tetragonal SnAs (I4mm, #107) by r2SCAN+rVV10 => ħω_p 7.30 eV, RMS Fermi velocity 14.0 ×10⁵ m/s, ρλ 13.3 ×10⁻¹⁶ Ω m², minimum plasma energy ħω_p 2.74 eV, maximum Drude plasma frequency 8.72 eV, ρλ along the most favorable axis 9.37 ×10⁻¹⁶ Ω m²
La2NbN3 (C2/c) by DFT (r2SCAN) => ħω_p 1.59 eV, RMS Fermi velocity 2.86 ×10⁵ m/s, ρλ 61.3 ×10⁻¹⁶ Ω m², minimum plasma energy ħω_p 0.97 eV, maximum Drude plasma frequency 1.92 eV, ρλ along the most favorable axis 43.4 ×10⁻¹⁶ Ω m²
tetragonal Mg2Co2Sn (P4/mbm, #127) by DFT (r2SCAN) => ħω_p 2.16 eV, RMS Fermi velocity 2.01 ×10⁵ m/s, ρλ 24.5 ×10⁻¹⁶ Ω m², minimum plasma energy ħω_p 1.18 eV, maximum Drude plasma frequency 2.50 eV, ρλ along the most favorable axis 19.2 ×10⁻¹⁶ Ω m²
orthorhombic Nb5Ru6Sn (Immm, #71) by DFT (r2SCAN) => ħω_p 3.12 eV, RMS Fermi velocity 2.58 ×10⁵ m/s, ρλ 14.4 ×10⁻¹⁶ Ω m², minimum plasma energy ħω_p 2.40 eV, maximum Drude plasma frequency 3.56 eV, ρλ along the most favorable axis 11.1 ×10⁻¹⁶ Ω m²
tetragonal La2Ni3PdGa4 (P-4m2, #115) by DFT (r2SCAN) => ħω_p 4.02 eV, RMS Fermi velocity 3.88 ×10⁵ m/s, ρλ 12.6 ×10⁻¹⁶ Ω m², minimum plasma energy ħω_p 2.71 eV, maximum Drude plasma frequency 4.54 eV, ρλ along the most favorable axis 9.81 ×10⁻¹⁶ Ω m²
monoclinic La2Au2Al (C2/m, #12) by DFT (r2SCAN) => ħω_p 2.78 eV, RMS Fermi velocity 3.01 ×10⁵ m/s, ρλ 20.9 ×10⁻¹⁶ Ω m², minimum plasma energy ħω_p 2.50 eV, maximum Drude plasma frequency 3.22 eV, ρλ along the most favorable axis 16.0 ×10⁻¹⁶ Ω m²
triclinic Sc3Hf4Zr2 (P-1, #2) by DFT (r2SCAN) => ħω_p 1.98 eV, RMS Fermi velocity 2.09 ×10⁵ m/s, ρλ 28.7 ×10⁻¹⁶ Ω m², minimum plasma energy ħω_p 1.64 eV, maximum Drude plasma frequency 2.23 eV, ρλ along the most favorable axis 23.3 ×10⁻¹⁶ Ω m²
LaAg2SnSe4 (P2/m) by r2SCAN+rVV10 => ħω_p 3.06 eV, RMS Fermi velocity 7.02 ×10⁵ m/s, ρλ 38.1 ×10⁻¹⁶ Ω m², minimum plasma energy ħω_p 2.54 eV, maximum Drude plasma frequency 3.52 eV, ρλ along the most favorable axis 29.8 ×10⁻¹⁶ Ω m²
orthorhombic Mg14NiSn (Amm2, #38) by DFT (r2SCAN) => ħω_p 4.43 eV, RMS Fermi velocity 6.72 ×10⁵ m/s, ρλ 18.1 ×10⁻¹⁶ Ω m², minimum plasma energy ħω_p 4.35 eV, maximum Drude plasma frequency 4.49 eV, ρλ along the most favorable axis 17.5 ×10⁻¹⁶ Ω m²
cubic MgRu2Sb (Fm-3m, #225) by DFT (r2SCAN) => ħω_p 5.71 eV, RMS Fermi velocity 7.68 ×10⁵ m/s, ρλ 12.1 ×10⁻¹⁶ Ω m²
trigonal Pt2SnTe3 (P-3m1, #164) by r2SCAN+rVV10 => ħω_p 4.09 eV, RMS Fermi velocity 6.19 ×10⁵ m/s, ρλ 19.7 ×10⁻¹⁶ Ω m², minimum plasma energy ħω_p 3.22 eV, maximum Drude plasma frequency 4.47 eV, ρλ along the most favorable axis 16.7 ×10⁻¹⁶ Ω m²
orthorhombic Ti4Pd3Cu4 (Immm, #71) by DFT (r2SCAN) => ħω_p 3.60 eV, RMS Fermi velocity 3.30 ×10⁵ m/s, ρλ 13.4 ×10⁻¹⁶ Ω m², minimum plasma energy ħω_p 1.04 eV, maximum Drude plasma frequency 4.59 eV, ρλ along the most favorable axis 8.15 ×10⁻¹⁶ Ω m²
orthorhombic V6WMo2 (Fmmm, #69) by DFT (r2SCAN) => ħω_p 6.84 eV, RMS Fermi velocity 4.96 ×10⁵ m/s, ρλ 5.63 ×10⁻¹⁶ Ω m², minimum plasma energy ħω_p 6.29 eV, maximum Drude plasma frequency 7.47 eV, ρλ along the most favorable axis 4.74 ×10⁻¹⁶ Ω m²
tetragonal Pd5In2Sn (I4/mmm, #139) by DFT (r2SCAN) => ħω_p 6.28 eV, RMS Fermi velocity 8.07 ×10⁵ m/s, ρλ 10.2 ×10⁻¹⁶ Ω m², minimum plasma energy ħω_p 5.76 eV, maximum Drude plasma frequency 6.53 eV, ρλ along the most favorable axis 9.62 ×10⁻¹⁶ Ω m²
tetragonal Ca2MgPt3Si4 (P-4m2, #115) by DFT (r2SCAN) => ħω_p 5.01 eV, RMS Fermi velocity 6.59 ×10⁵ m/s, ρλ 13.5 ×10⁻¹⁶ Ω m², minimum plasma energy ħω_p 3.87 eV, maximum Drude plasma frequency 5.49 eV, ρλ along the most favorable axis 11.5 ×10⁻¹⁶ Ω m²
orthorhombic Cs2In2Br5 (Ima2, #46) by r2SCAN+rVV10 => ħω_p 2.03 eV, RMS Fermi velocity 8.48 ×10⁵ m/s, ρλ 103 ×10⁻¹⁶ Ω m², minimum plasma energy ħω_p 1.10 eV, maximum Drude plasma frequency 2.37 eV, ρλ along the most favorable axis 75.2 ×10⁻¹⁶ Ω m²
cubic CuZnSb (F-43m, #216) by DFT (r2SCAN) => ħω_p 5.95 eV, RMS Fermi velocity 9.95 ×10⁵ m/s, ρλ 14.2 ×10⁻¹⁶ Ω m²
hexagonal Sc (P63/mmc, #194) by DFT (r2SCAN) => ħω_p 2.72 eV, RMS Fermi velocity 2.61 ×10⁵ m/s, ρλ 17.6 ×10⁻¹⁶ Ω m², minimum plasma energy ħω_p 2.05 eV, maximum Drude plasma frequency 3.00 eV, ρλ along the most favorable axis 14.9 ×10⁻¹⁶ Ω m²
orthorhombic CaBiMgO4 (Imma, #74) by DFT (r2SCAN) => ħω_p 1.33 eV, RMS Fermi velocity 2.05 ×10⁵ m/s, ρλ 60.1 ×10⁻¹⁶ Ω m², minimum plasma energy ħω_p 0.97 eV, maximum Drude plasma frequency 1.63 eV, ρλ along the most favorable axis 44.2 ×10⁻¹⁶ Ω m²
Sc3Ag4Ge2 (P-62m) by DFT (r2SCAN) => ħω_p 3.75 eV, RMS Fermi velocity 5.21 ×10⁵ m/s, ρλ 18.8 ×10⁻¹⁶ Ω m², minimum plasma energy ħω_p 3.30 eV, maximum Drude plasma frequency 4.52 eV, ρλ along the most favorable axis 11.8 ×10⁻¹⁶ Ω m²
tetragonal La2Pd2Sn (P4/mbm, #127) by DFT (r2SCAN) => ħω_p 3.55 eV, RMS Fermi velocity 4.89 ×10⁵ m/s, ρλ 20.2 ×10⁻¹⁶ Ω m², minimum plasma energy ħω_p 3.18 eV, maximum Drude plasma frequency 4.20 eV, ρλ along the most favorable axis 16.4 ×10⁻¹⁶ Ω m²
orthorhombic LaPt2In5 (Immm, #71) by DFT (r2SCAN) => ħω_p 4.53 eV, RMS Fermi velocity 7.65 ×10⁵ m/s, ρλ 19.2 ×10⁻¹⁶ Ω m², minimum plasma energy ħω_p 3.79 eV, maximum Drude plasma frequency 4.86 eV, ρλ along the most favorable axis 16.5 ×10⁻¹⁶ Ω m²
tetragonal Ca2Zn4In3Al (P-4m2, #115) by DFT (r2SCAN) => ħω_p 5.80 eV, RMS Fermi velocity 8.77 ×10⁵ m/s, ρλ 13.3 ×10⁻¹⁶ Ω m², minimum plasma energy ħω_p 5.18 eV, maximum Drude plasma frequency 6.08 eV, ρλ along the most favorable axis 12.4 ×10⁻¹⁶ Ω m²
hexagonal CaAg2Ga3 (P6/mmm, #191) by DFT (r2SCAN) => ħω_p 6.22 eV, RMS Fermi velocity 10.5 ×10⁵ m/s, ρλ 13.8 ×10⁻¹⁶ Ω m², minimum plasma energy ħω_p 6.19 eV, maximum Drude plasma frequency 6.29 eV, ρλ along the most favorable axis 13.2 ×10⁻¹⁶ Ω m²